Computed values

crystal  space group  functional  result
C1 N2 Nb2 Ti1  No. 156  DFT-r2SCAN  conventional cell volume 63.25 Å³; number of formula units Z 1
LiCuCO3  P21/c  DFT-r2SCAN  conventional cell volume (Z = 4) 233.0 Å³